| Compound | Functional | Volume of the unit cell [Å³] | Number of atoms in the cell |
|---|---|---|---|
| monoclinic cobalt diarsenide | r²SCAN | 184.0 | 12 |